Simulation summary

r2SCAN run on BaSr3Pd2O4F4 [P4mm] finished: hydrostatic bulk modulus = 93.4 GPa
r2SCAN+U run on β1-K2UF6 finished: electrons per atom (filled shells, K 3p) = 6.0, band centre from the valence band top (filled shells, K 3p) = -12.00 eV, electrons per atom (filled shells, U 6d) = 1.1, band centre from the valence band top (filled shells, U 6d) = -5.29 eV, electrons per atom (filled shells, U 5f) = 2.5, band centre from the valence band top (filled shells, U 5f) = -0.96 eV
r2SCAN run on Mo2N [Pbcn] finished: interband ε2 (3 eV) = 23, interband ε2 (5 eV) = 12
r2SCAN run on C13H6O4S5 [Cm] finished: r2SCAN gap without the coupling = 2.14 eV
r2SCAN run on Hf2Pd2GaSb [I-42d] finished: vibrational free energy (50 K) = 26 meV/atom, vibrational free energy (100 K) = 22 meV/atom, vibrational free energy (200 K) = 1 meV/atom, vibrational free energy (298 K) = -31 meV/atom, vibrational free energy (600 K) = -173 meV/atom, vibrational free energy (1000 K) = -422 meV/atom
r2SCAN run on Mn2SeTe [P3m1] (remark: not the ground state; doubtful: two programs disagree under PBEsol) finished: formation energy = -0.7 eV per atom
r2SCAN run on Hf2SiGe [Fm-3m], at a pressure of 12 GPa finished: density of states within about 0.2 eV of the Fermi level = 1.067 states/eV per atom, mean Fermi velocity = 3.863 10⁵ m/s
r2SCAN+rVV10 run on SrCa3Pb2Te6 [C2/m] finished: band centre from the valence band top (filled shells, Te 5p) = -1.51 eV
r2SCAN+rVV10 run on Ni(001) on SnO2(110) (rutile structure) finished: spacing = 1.50 Å
r2SCAN run on LaRhAs [P-6m2] finished: width of hyperbolic range = 0.18 eV, mean interband ε2 from 800 to 2500 nm = 19
r2SCAN run on MgZnSeS [P3m1] finished: rms displacement along one axis at 0 K (Mg) = 0.060 Å, rms displacement along one axis at 0 K (Zn) = 0.049 Å, rms displacement along one axis at 0 K (Se) = 0.043 Å, rms displacement along one axis at 0 K (S) = 0.053 Å
PET-OMAD-S (machine-learned potential) run on CsLiS [P-6m2] (remark: without LO-TO splitting) finished: highest zone-center phonon = 359 cm⁻¹
r2SCAN run on Rb2AgYF6 [P21/c] finished: electron density of states mass = 0.58 m_e, effective density of conduction states at 300 K = 1.1e+19 per cm³, distance to the next conduction band = 1.04 eV, hole mass = 6.0 m_e, hole density of states mass = 16 m_e, effective density of valence states at 300 K = 1.6e+21 per cm³
r2SCAN+rVV10 run on Ra2LaOsO6 [Fm-3m], +3% biaxial strain in the (001) plane finished: largest spin moment on one atom = 2.155 μB, median energy of the optical transitions = 7.211 eV
r2SCAN+U run on CuV(PO4)2 [P-1] finished: volume = 11 Å³ per atom
HSE06 run on Bi7Ta3O18 [P1], holes (remark: The holes are so heavy that they may hop rather than move in bands, which the calculation assumes) finished: Seebeck coefficient at 600 K (doping 1e+18 per cm³) = 683 μV/K, Seebeck coefficient at 600 K (doping 1e+19 per cm³) = 485 μV/K, Seebeck coefficient at 600 K (doping 1e+20 per cm³) = 285 μV/K, Seebeck coefficient at 600 K (doping 1e+21 per cm³) = 73 μV/K